Simulation summary

## CuPN2 [I-42d]
r2SCAN results
conventional cell volume: 152.6 Å³
number of formula units Z: 4

## GeMoO4 [P21212]
r²SCAN+U results
volume of the conventional unit cell: 123.5 Å³
number of atoms in the cell: 12

## CrCu2 [Pnma]
PBEsol results
remark: not the ground state; doubtful
cell volume: 136.3 Å³
number of formula units Z: 4
volume per atom: 11.36 Å³

## magnesium metaniobate [P-31m]
HSE06 results
unit cell volume: 104.6 Å³
number of atoms in the cell: 9

## BaSrDyNbO6 [F-43m]
SevenNet-0 (machine-learned potential) results
cell volume V (40 atoms): 614.2 Å³

## V3Pt [Pm-3n]
LAK results
volume of the unit cell (Z = 2): 112.3 Å³

## Mg4InPSe4 [Pmc2_1]
r²SCAN+rVV10 results
cell volume V: 1039 Å³
number of atoms in the cell: 40

## AuGa [P6_3/mmc]
MACE-MPA-0 (machine-learned potential) results
cell volume (Z = 2): 78.92 Å³

## lanthanum hexaboride [Pm-3m]
rev-vdW-DF2 results
conventional cell volume (7 atoms): 71.12 Å³
volume per atom: 10.16 Å³

## CrSb7As24Te48 [Cm]
r²SCAN+rVV10 results
unit-cell volume: 4963 Å³
number of formula units Z: 2

## 15R-carborundum
PBEsol results
cell volume (hexagonal axes): 316.9 Å³
number of atoms in the cell: 30

## EuRh3Ge2 [Imma]
PBE+U results
cell volume V: 427.7 Å³
number of formula units Z: 4
volume per atom: 17.82 Å³

## Hg4S3Te [Pm]
HSE06 results
unit-cell volume: 225.4 Å³
number of formula units Z: 1
volume per atom: 28.18 Å³

## L12 ScIn3
PET-MAD-S 1.6 (machine-learned potential) results
unit cell volume (Z = 1): 90.27 Å³

## Gd(OH)3 [Cmcm]
r²SCAN+rVV10 results
unit-cell volume: 270.5 Å³
number of atoms in the cell: 28

## PbHg2ZnTeS3 [Pmm2]
r2SCAN results
unit cell volume (Z = 1): 229.1 Å³

## IrCoNi6Si8 [Pm]
MACE-MPA-0 (machine-learned potential) results
volume of the conventional unit cell (Z = 1): 197.4 Å³

## AgIn3As2Se2 [P-4m2]
WC results
unit cell volume (Z = 1): 222.2 Å³

## AgAlS2 [R-3m]
PBEsol results
unit-cell volume (hexagonal axes, Z = 3): 231.3 Å³
volume per atom: 19.27 Å³

## Cd3SSe2 [Imm2]
PBEsol results
volume of the unit cell: 323.1 Å³
number of atoms in the cell: 12
volume per atom: 26.92 Å³

## TlAgBi2SnSe2S3 [R3m]
r²SCAN+rVV10 results
volume of the unit cell (hexagonal axes): 762.9 Å³
number of formula units Z: 3

## scheelite-type lead tungsten oxide
LAK results
unit cell volume: 374.6 Å³
number of atoms in the cell: 24

## Mg2Cd2TeS3 [Cm]
r²SCAN0 results
unit cell volume: 416.5 Å³
number of atoms in the cell: 16

## Nb8Ni3Pt [I4mm]
PBEsol results
unit cell volume (Z = 2): 375.1 Å³